PdZrBa$_2$O$_6$ in Fm-3m was studied in DFT (PBEsol), where its unit cell volume (Z = 4) equals 538.0 Å³ and its volume per atom equals 13.45 Å³.